DFT results

* monoclinic Zn3Al2Te6 (Cm): HSEsol unit cell volume (Z = 2) 648.1 Å³